First-principles data

With r²SCAN+U, we obtain for ZnNiVO4 in Imma an O 2p electron count per atom (filled states) of 5.1 and a barycentre of the filled part of the O 2p band referenced to the valence band edge E_v of -3.87 eV.

Calculations on P_S in NbS4 in C2/c (crystallographic site 8f, atomic coordinates (0.25, 0.44, 0.56)) with DD-RSH-CAM yield an E(0/-1) - E_VBM of 0.88 eV and an E_CBM - E(0/-1) of 0.98 eV.

Calculations on ScIn(BO3)2 in R-3 (calculated at 600 K) with r2SCAN yield a lattice thermal conductivity along the a axis of 7.0 W m-1 K-1, a κ_L along b of 7.0 W m-1 K-1 and a κ_lat (c axis) of 5.8 W m-1 K-1.

With r²SCAN+rVV10 with HSE06 band edges, we obtain for P42/nmc HfO2(100) on R-3m CdCN2(01-12) a VBM of HfO2 relative to CdCN2 of -1.46 eV and a CBM of HfO2 relative to CdCN2 of 1.25 eV.

Calculations on La2MgZn3Ga4 in P-4m2 with r2SCAN yield a spectral width of the indefinite-permittivity range of 0.00 eV and a mean imaginary part of the interband dielectric function from 800 to 2500 nm of 31.

Calculations on ramsdellite MnO2 in Pnma with r2SCAN yield a mean atomic spin moment of manganese including its induced spin density of 2.9 μ_B.

With HSE06, we obtain for Fr3Al2H9 in P63/mmc a calculated E_g of 4.0 eV.

Calculations on the WSi2N4/GaS vdW heterojunction with r²SCAN+rVV10 with HSE06 band edges yield a CBM of WSi2N4 relative to GaS of 0.557 eV.

Calculations on RaRu2Xe5F22 in Fmmm with r2SCAN yield a mean Bader atomic volume of radium of 26.0 Å³, a mean Bader atomic volume of ruthenium of 9.3 Å³, a mean Bader atomic volume of xenon of 34.3 Å³ and a mean Bader atomic volume of fluorine of 16.0 Å³.

Calculations on CoNi2Be3 in Cmmm with r2SCAN yield a Bader partial charge averaged over Co sites of -1.80 e, a Bader partial charge averaged over Ni sites of -1.45 e and a Bader partial charge averaged over Be sites of 1.57 e.

With r2SCAN, we obtain for LiRaCuF6 in P312 a calculated E_g^dir of 2.18 eV and a calculated E_g^SOC of 2.08 eV.

Calculations on Ag4SiO4 in P42/n with phonons at Γ and the response to a field (r²SCAN) yield an AMSET input static dielectric constant ε_0 of 8.9 and an effective POP energy of 29 meV.

With r²SCAN+U, we obtain for RbVO(PO4) in P212121 an electron effective mass along b of 13 mₑ, an electron m* (∥ c) of 18 mₑ and a conduction-band effective mass along a of 21 mₑ.

Calculations on Y2NbPd9 in P4/mmm with r2SCAN (remark: metallic, and in good metals electrons carry most of the heat) yield a K/G of 2.10, a P-wave velocity V_P of 5.00 km s⁻¹, a S-wave velocity V_S of 2.70 km s⁻¹, a v_m of 3.01 km s⁻¹, a T_Debye of 352 K and a minimum lattice thermal conductivity κ_min of 0.89 W m-1 K-1.

Calculations on TbO(OH) in P21/m with r²SCAN shifted to the HSE06 gap yield a refractive index n for 589 nm light polarised normal to (001) of 1.83, a refractive index n_b at 589 nm of 1.88 and a real part of the refractive index for E ∥ a at 589 nm of 1.88.

With r2SCAN, we obtain for LaVN3 in P1 a lattice contribution to the thermal conductivity along a at room temperature (Boltzmann transport, r2SCAN functional) of 7.84 W m-1 K-1, a lattice thermal conductivity along the b axis at room temperature (BTE, r2SCAN) of 6.27 W m-1 K-1, a phonon thermal conductivity along the c axis at room temperature from r2SCAN Boltzmann transport calculations of 5.67 W m-1 K-1, a phonon MFP at 50% of cumulative κ_L at room temperature from the Boltzmann transport equation with r2SCAN of 46.2 nm, a κ_L (avg., isotopically pure, 300 K, r2SCAN-BTE) of 6.83 W m-1 K-1 and a four-phonon contribution to the total scattering rate of heat-carrying phonons at room temperature (BTE, r2SCAN) of 5.3 %.

With HSE06, we obtain for Cs2CuAmBr6 in Fm-3m a calculated E_g of 1.1 eV.

Calculations on amorphous Al2HfO5 with r²SCAN+rVV10 (remark: a learned potential made the glass) yield a harmonic lattice specific heat C_V at 500 K of 0.546 kJ/(kg K) and a harmonic lattice specific heat C_V at 600 K of 0.571 kJ/(kg K).

Calculations on Ag6Zn6Bi in Immm with r2SCAN yield a volume-specific absorption cross-section σ_abs/V of a small sphere in H₂O (400–700 nm) of 8.6 μm²/μm³ and a volume-specific absorption cross-section σ_abs/V of a small sphere in H₂O (700–1350 nm) of 2.7 μm²/μm³.

With r2SCAN, we obtain for the (210) surface of MnPdPt in Pnma a surface energy σ of 1.6 J/m².

With r2SCAN, we obtain for a (111)-oriented surface of V6RuTl in Pm-3 a surface energy σ of 2.4 J/m².

Calculations on RbCaSbCl6 in P312 with MACE-MPA-0+D3(BJ) (machine-learned potential) yield an isotropic shear modulus μ (Hill approximation) of 5.23 GPa, a modulus of elasticity (Hill average) of 13.80 GPa, a C11 of 28.63 GPa, a C12 of 16.70 GPa, a C13 of 10.66 GPa and a C33 of 9.79 GPa.

With HSE06, we obtain for SrAu2Se2 in C2/c a m_e* of 0.28 mₑ.

With r2SCAN, we obtain for Y2PdZn16 in R3m a real part of the dielectric constant at a wavelength of 633 nm of -2.9 and an optical dielectric constant (imaginary part, 633 nm) of 18.

With r2SCAN, we obtain for RuCd2H6 in Fm-3m a volume per atom of 9 Å³ per atom.

With r2SCAN, we obtain for Ga2CrPuO8 in Cmmm a Cr atomic magnetic moment μ(Cr) of 1.66 μ_B and a Pu atomic magnetic moment μ(Pu) of 2.24 μ_B.

Calculations on CuGaRhS4 in P4122 with r2SCAN yield an elastic shear modulus of 34.4 GPa, a Young's modulus of elasticity of 92.8 GPa, a Poisson's ratio (μ) of 0.35, a D_calc of 4.98 g/cm3, a bulk modulus −V(∂P/∂V) of 103 GPa and a universal anisotropy index A^U of 0.01.

Calculations on La3Au2Ga9 in Immm with r2SCAN yield a La 5d electron count per atom (filled states) of 2.3, a lanthanum 5d band centre (filled states only, Fermi level at zero) of -2.62 eV, a La 4f electron count per atom (filled states) of 0.2, a lanthanum 4f band centre (filled states only, Fermi level at zero) of -1.88 eV, an Au 5d electron count per atom (filled states) of 9.5 and a gold 5d band centre (filled states only, Fermi level at zero) of -5.22 eV.

With r²SCAN+rVV10 with HSE06 band edges, we obtain for N_Se in GeAsSe in C2/m (Δμ at the growth limit of lowest defect ΔH_f) an E_form at the VBM (q = 0) of 3.22 eV and an E_form at the VBM (q = -1) of 3.42 eV.

With r²SCAN+rVV10, we obtain for KBrCl2 in P21/c a ΔE_hull of 0.0 meV per atom, an atomisation energy per atom of 2.52 eV per atom and a D_calc of 2.71 g/cm3.

Calculations on CaMg2BiP in P3m1 with r²SCAN+rVV10 shifted to the HSE06 gap yield a calculated offset of the absorption onset above the band gap of 0.63 eV, an absorption threshold for vertical transitions at α = 10 μm⁻¹ of 2.21 eV, an α_dir(589 nm) of 2.5 per μm and a η_max of an ideal 0.5 μm thick solar cell (direct transitions only) of 18.7 %.

Calculations on RbPrS2 in R-3m (calculated at 600 K) with r²SCAN+rVV10 yield an a-axis lattice thermal conductivity of a single 100 nm grain of 1.7 W m-1 K-1, a κ_L ∥ b (within one 100 nm grain) of 1.7 W m-1 K-1 and a c-axis κ_ph within one 100 nm crystallite of 0.93 W m-1 K-1.